r2SCAN run on Cu2CdSiSe4 (I-42m, tetragonal) finished: rms vibrational amplitude of copper along a single axis at T = 0 K = 0.055 Å, rms vibrational amplitude of cadmium along a single axis at T = 0 K = 0.047 Å, rms vibrational amplitude of silicon along a single axis at T = 0 K = 0.048 Å, rms vibrational amplitude of selenium along a single axis at T = 0 K = 0.043 Å
r2SCAN run on CaRh6As4 (P-6m2, hexagonal) finished: rms vibrational amplitude of calcium along a single axis at T = 0 K = 0.050 Å, rms vibrational amplitude of rhodium along a single axis at T = 0 K = 0.036 Å, rms vibrational amplitude of arsenic along a single axis at T = 0 K = 0.037 Å
r²SCAN+rVV10 run on chalcopyrite CdSnAs2 finished: rms vibrational amplitude of cadmium along a single axis at T = 0 K = 0.047 Å, rms vibrational amplitude of tin along a single axis at T = 0 K = 0.040 Å, rms vibrational amplitude of arsenic along a single axis at T = 0 K = 0.044 Å
r²SCAN+rVV10 run on K2MnS2 (Ibam, orthorhombic) finished: rms vibrational amplitude of potassium along a single axis at T = 0 K = 0.065 Å, rms vibrational amplitude of manganese along a single axis at T = 0 K = 0.050 Å, rms vibrational amplitude of sulfur along a single axis at T = 0 K = 0.060 Å
r2SCAN run on Cs3AlO3 (P2_1/c, monoclinic) finished: rms vibrational amplitude of cesium along a single axis at T = 0 K = 0.049 Å, rms vibrational amplitude of aluminum along a single axis at T = 0 K = 0.050 Å, rms vibrational amplitude of oxygen along a single axis at T = 0 K = 0.070 Å
r²SCAN+rVV10 run on Rb2CeSc2S6 (C2/m, monoclinic) finished: rms vibrational amplitude of rubidium along a single axis at T = 0 K = 0.053 Å, rms vibrational amplitude of cerium along a single axis at T = 0 K = 0.036 Å, rms vibrational amplitude of scandium along a single axis at T = 0 K = 0.048 Å, rms vibrational amplitude of sulfur along a single axis at T = 0 K = 0.053 Å
r²SCAN+U+rVV10 run on Na3MoCl6 (P-31c, trigonal) finished: rms vibrational amplitude of sodium along a single axis at T = 0 K = 0.074 Å, rms vibrational amplitude of molybdenum along a single axis at T = 0 K = 0.043 Å, rms vibrational amplitude of chlorine along a single axis at T = 0 K = 0.064 Å
r²SCAN+rVV10 run on GaGeSb (P-3m1, trigonal) finished: rms vibrational amplitude of gallium along a single axis at T = 0 K = 0.046 Å, rms vibrational amplitude of germanium along a single axis at T = 0 K = 0.044 Å, rms vibrational amplitude of antimony along a single axis at T = 0 K = 0.040 Å
r²SCAN+U run on Cs2VF4 (I4/mmm, tetragonal) finished: rms vibrational amplitude of cesium along a single axis at T = 0 K = 0.044 Å, rms vibrational amplitude of vanadium along a single axis at T = 0 K = 0.042 Å, rms vibrational amplitude of fluorine along a single axis at T = 0 K = 0.068 Å
r2SCAN run on BaCa2MgSi2O8 (P-3) finished: rms vibrational amplitude of barium along a single axis at T = 0 K = 0.038 Å, rms vibrational amplitude of calcium along a single axis at T = 0 K = 0.049 Å, rms vibrational amplitude of magnesium along a single axis at T = 0 K = 0.048 Å, rms vibrational amplitude of silicon along a single axis at T = 0 K = 0.040 Å, rms vibrational amplitude of oxygen along a single axis at T = 0 K = 0.059 Å
r2SCAN run on BaC2 (C2/c, monoclinic) finished: rms vibrational amplitude of barium along a single axis at T = 0 K = 0.043 Å, rms vibrational amplitude of carbon along a single axis at T = 0 K = 0.084 Å
r2SCAN run on NaHgF3 (P213) finished: rms vibrational amplitude of sodium along a single axis at T = 0 K = 0.065 Å, rms vibrational amplitude of mercury along a single axis at T = 0 K = 0.038 Å, rms vibrational amplitude of fluorine along a single axis at T = 0 K = 0.071 Å
r²SCAN+rVV10 run on ZnTe (P6_422, hexagonal) finished: rms vibrational amplitude of zinc along a single axis at T = 0 K = 0.052 Å, rms vibrational amplitude of tellurium along a single axis at T = 0 K = 0.039 Å
r2SCAN run on Na2CeS3 (C2/m, monoclinic) finished: rms vibrational amplitude of sodium along a single axis at T = 0 K = 0.074 Å, rms vibrational amplitude of cerium along a single axis at T = 0 K = 0.036 Å, rms vibrational amplitude of sulfur along a single axis at T = 0 K = 0.056 Å
r2SCAN run on PtCrSnO6 (P4_2nm, tetragonal) finished: rms vibrational amplitude of platinum along a single axis at T = 0 K = 0.024 Å, rms vibrational amplitude of chromium along a single axis at T = 0 K = 0.035 Å, rms vibrational amplitude of tin along a single axis at T = 0 K = 0.029 Å, rms vibrational amplitude of oxygen along a single axis at T = 0 K = 0.052 Å
r2SCAN run on BaLa2PtO5 (P4/mbm) finished: rms vibrational amplitude of barium along a single axis at T = 0 K = 0.041 Å, rms vibrational amplitude of lanthanum along a single axis at T = 0 K = 0.032 Å, rms vibrational amplitude of platinum along a single axis at T = 0 K = 0.028 Å, rms vibrational amplitude of oxygen along a single axis at T = 0 K = 0.063 Å
r2SCAN run on Sc3GaO6 (R-3, rhombohedral) finished: rms vibrational amplitude of scandium along a single axis at T = 0 K = 0.039 Å, rms vibrational amplitude of gallium along a single axis at T = 0 K = 0.035 Å, rms vibrational amplitude of oxygen along a single axis at T = 0 K = 0.053 Å
r²SCAN+U run on CaNi2F6 (P-31m) finished: rms vibrational amplitude of calcium along a single axis at T = 0 K = 0.048 Å, rms vibrational amplitude of nickel along a single axis at T = 0 K = 0.042 Å, rms vibrational amplitude of fluorine along a single axis at T = 0 K = 0.063 Å
r2SCAN run on Th2N2S (P-3m1, trigonal) finished: rms vibrational amplitude of thorium along a single axis at T = 0 K = 0.026 Å, rms vibrational amplitude of nitrogen along a single axis at T = 0 K = 0.055 Å, rms vibrational amplitude of sulfur along a single axis at T = 0 K = 0.051 Å
r2SCAN run on pseudowollastonite (CaSiO3) (C2/c, monoclinic) finished: rms vibrational amplitude of calcium along a single axis at T = 0 K = 0.050 Å, rms vibrational amplitude of silicon along a single axis at T = 0 K = 0.042 Å, rms vibrational amplitude of oxygen along a single axis at T = 0 K = 0.061 Å
r²SCAN+rVV10 run on BaAgSb (P6_3/mmc, hexagonal) finished: rms vibrational amplitude of barium along a single axis at T = 0 K = 0.041 Å, rms vibrational amplitude of silver along a single axis at T = 0 K = 0.045 Å, rms vibrational amplitude of antimony along a single axis at T = 0 K = 0.040 Å
r²SCAN+rVV10 run on CrNbSe4S (P21/m) finished: rms vibrational amplitude of chromium along a single axis at T = 0 K = 0.044 Å, rms vibrational amplitude of niobium along a single axis at T = 0 K = 0.035 Å, rms vibrational amplitude of selenium along a single axis at T = 0 K = 0.042 Å, rms vibrational amplitude of sulfur along a single axis at T = 0 K = 0.046 Å
r2SCAN run on Ca8P5Cl (I-4, tetragonal) finished: rms vibrational amplitude of calcium along a single axis at T = 0 K = 0.053 Å, rms vibrational amplitude of phosphorus along a single axis at T = 0 K = 0.054 Å, rms vibrational amplitude of chlorine along a single axis at T = 0 K = 0.066 Å
r²SCAN+U run on Na2TiCl4 (Pbam) finished: rms vibrational amplitude of sodium along a single axis at T = 0 K = 0.078 Å, rms vibrational amplitude of titanium along a single axis at T = 0 K = 0.051 Å, rms vibrational amplitude of chlorine along a single axis at T = 0 K = 0.061 Å
r2SCAN run on ZnAs2O4 (P4_2/mbc, tetragonal) finished: rms vibrational amplitude of zinc along a single axis at T = 0 K = 0.045 Å, rms vibrational amplitude of arsenic along a single axis at T = 0 K = 0.041 Å, rms vibrational amplitude of oxygen along a single axis at T = 0 K = 0.061 Å
r2SCAN run on ZnS2O7 (P-1, triclinic) finished: rms vibrational amplitude of zinc along a single axis at T = 0 K = 0.045 Å, rms vibrational amplitude of sulfur along a single axis at T = 0 K = 0.044 Å, rms vibrational amplitude of oxygen along a single axis at T = 0 K = 0.064 Å
r²SCAN+U run on NiF3 (R-3, rhombohedral) finished: rms vibrational amplitude of nickel along a single axis at T = 0 K = 0.037 Å, rms vibrational amplitude of fluorine along a single axis at T = 0 K = 0.059 Å
r²SCAN+U run on mullite-type Bi2Fe4O9 finished: rms vibrational amplitude of bismuth along a single axis at T = 0 K = 0.032 Å, rms vibrational amplitude of iron along a single axis at T = 0 K = 0.039 Å, rms vibrational amplitude of oxygen along a single axis at T = 0 K = 0.060 Å
r2SCAN run on BaB4S7 (Pmn2_1, orthorhombic) finished: rms vibrational amplitude of barium along a single axis at T = 0 K = 0.040 Å, rms vibrational amplitude of boron along a single axis at T = 0 K = 0.057 Å, rms vibrational amplitude of sulfur along a single axis at T = 0 K = 0.047 Å
r²SCAN+U run on GaMoO3 (C2/c) finished: rms vibrational amplitude of gallium along a single axis at T = 0 K = 0.037 Å, rms vibrational amplitude of molybdenum along a single axis at T = 0 K = 0.033 Å, rms vibrational amplitude of oxygen along a single axis at T = 0 K = 0.056 Å
r2SCAN run on Li2C2 (Immm, orthorhombic) finished: rms vibrational amplitude of lithium along a single axis at T = 0 K = 0.087 Å, rms vibrational amplitude of carbon along a single axis at T = 0 K = 0.070 Å
r²SCAN+rVV10 run on Tl2O (R-3m, rhombohedral) finished: rms vibrational amplitude of thallium along a single axis at T = 0 K = 0.039 Å, rms vibrational amplitude of oxygen along a single axis at T = 0 K = 0.074 Å